DFT results

* Nb2CoS6 in P-1, #2: r2SCAN+rVV10 normalized volume derivative of the magnetic moment, (V/M)(dM/dV) -0.15, K 32.2 GPa